Computed values

crystal, space group, case, method, result, measured
Sr2LaAl2O7, I4/mmm, -, r²SCAN, Curie temperature TC 115 K; mean-field transition temperature TMF 156 K; asymptotic Curie temperature 156 K; magnon bandwidth 842 meV, -
Sr2MgTeO6, C2/m, "Mg antisite on the Sr site, growth conditions most conducive to defect formation", r2SCAN with HSE06 band edges, formation energy E_f of the defect with charge +2 for a Fermi level at the top of the valence band 0.97 eV; formation energy E_f of the defect with charge +1 for a Fermi level at the top of the valence band 0.83 eV; formation energy E_f of the defect with charge 0 for a Fermi level at the top of the valence band 1.58 eV; formation energy E_f of the defect with charge -1 for a Fermi level at the top of the valence band 6.21 eV; formation energy E_f of the defect with charge -2 for a Fermi level at the top of the valence band 10.47 eV, -
Pb3Sn2MgS6, C2/m, -, HSE06, mean atomic volume 24.7 Å³ per atom, -
CsCl-type osmium monosilicide, -, -, r²SCAN, calculated density 14.33 g/cc; energy relative to competing phases 27 meV atom⁻¹; cohesive energy of the solid 6.74 eV/atom; electronic DOS g(EF) 0.131 per eV per atom, density = 13.98 g/cm³ (CsCl type)